DFT results

Q: What does r²SCAN+rVV10 give for the (001) surface of Ag2InGaTe4 in I-4 (ending in half a plane of AgGa over 2 Te, from the bulk band edges)?
A: The surface electron affinity is 3.94 eV.

Q: What does r2SCAN give for SrCuScTe2S(130) surface in Cmcm, No. 63 (outermost layer Cu, subsurface SrS, from the bulk band edges)?
A: The surface electron affinity is 3.71 eV.

Task: estimate the r2SCAN result for Sr2P4O12·6H2O(100) surface in P-1, No. 2 (outermost layer OH2 (out of PO3H2), subsurface Sr, O, 2 O, PO2 (out of PO3H2) and H, from the bulk band edges).
Answer: surface electron affinity 1.06 eV

Q: What does r²SCAN+U give for MgMnSi2O6(001) surface in C2/c, No. 15 (outermost layer O, subsurface O and SiO, from the bulk band edges)?
A: The surface electron affinity is 2.15 eV.

Q: What does HSE06 give for the (010) surface of MnB4O7 in Cmcm (ending in O over 2 B, Mn, 4 O and 2 O, from the bulk band edges)?
A: The surface electron affinity is 0.30 eV.

Task: estimate the rVV10 result for a 2D form of In3SeF7 in P3m1, No. 156 (2-layer-thick film) (remark: doubtful).
Answer: surface electron affinity 4.96 eV

Task: estimate the HSE06 result for a (001) slab of barium calcium tungstate (Ba2CaWO6) in I4/m, No. 87 (outermost layer a half-occupied layer of Ba, subsurface O, from the bulk band edges).
Answer: surface electron affinity 0.54 eV

Task: estimate the TM result for the (100) surface of Cs2SnCl2At2 in I4/mmm (11.1 Å film).
Answer: surface electron affinity 2.79 eV

Task: estimate the HSE06 result for MgGe(PO4)2(10-1) surface in C2/m, No. 12 (outermost layer O, subsurface 3 O, from the bulk band edges).
Answer: surface electron affinity 4.19 eV

Task: estimate the r2SCAN result for the (001) surface of PdS2O7 in P21/c (ending in O (out of SO3) over SO2 (out of SO3) and O, from the bulk band edges).
Answer: surface electron affinity 6.08 eV

Task: estimate the LDA result for a sulfur substitutional on bromine (S_Br) (next to 3 Pb) in a sheet of CaPb2Br6 (1/18 substitution).
Answer: electron affinity 6.51 eV

Q: What does HSE06 give for the (010) surface of WMoSe4 in Cmm2 (ending in 2 Se over WMo, from the bulk band edges)?
A: The surface electron affinity is 3.84 eV.

Task: estimate the HSE06 result for a nitrogen substitutional on oxygen (N_O) (site 2 of 2) in a sheet of molybdenum dioxydichloride (MoO2Cl2) (dopant: N, 12.5%).
Answer: electron affinity 7.32 eV

Task: estimate the r2SCAN result for BiSc2IrO8(010) surface in Cmmm, No. 65 (outermost layer 2 O, subsurface BiSc2IrO4, from the bulk band edges).
Answer: surface electron affinity 5.96 eV

Task: estimate the r2SCAN result for Sr2LaTa3O11(100) surface in Immm, No. 71 (outermost layer Sr2LaTa3O11, subsurface Sr2LaTa3O11, from the bulk band edges).
Answer: surface electron affinity 1.89 eV

Task: estimate the HSE06 result for Ba2MnTaO6(001) surface in I4/mmm, No. 139 (outermost layer O, subsurface 2 Ba, from the bulk band edges).
Answer: surface electron affinity 1.38 eV

Task: estimate the r2SCAN result for Bi6ZnO8(SO4)2(20-1) surface in C2, No. 5 (outermost layer Bi, subsurface Bi and O, from the bulk band edges).
Answer: surface electron affinity 1.07 eV

Task: estimate the HSE06 result for Cu2Ga2Te3S(20-1) surface in C2, No. 5 (outermost layer Te, subsurface Ga, from the bulk band edges).
Answer: surface electron affinity 3.74 eV

Task: estimate the r2SCAN result for AgCuHgGeS4(103) surface in I-4, No. 82 (outermost layer Ag, subsurface S, from the bulk band edges).
Answer: surface electron affinity 5.21 eV

Task: estimate the r2SCAN result for FrYO2(11-20) surface in P63/mmc, No. 194 (d_slab = 7.1 Å).
Answer: surface electron affinity 0.81 eV

Q: What does r²SCAN+rVV10 give for Rb4CdBr6(10-11) surface in R-3c, No. 167 (outermost layer Br, subsurface 2 Rb, from the bulk band edges)?
A: The surface electron affinity is 1.98 eV.

Q: What does r2SCAN give for MgHgO2(001) surface in C2/c, No. 15 (outermost layer O, subsurface MgHg, from the bulk band edges)?
A: The surface electron affinity is 3.54 eV.

Q: What does HSE06 give for cubic CABB(110) surface (outermost layer a half-occupied layer of Br, subsurface Cs2AgBiBr2, from the bulk band edges)?
A: The surface electron affinity is 4.12 eV.

Q: What does HSE06 give for Cu2ZnSiTe3S(11-1) surface in Cm, No. 8 (outermost layer Te, subsurface Si, from the bulk band edges)?
A: The surface electron affinity is 4.36 eV.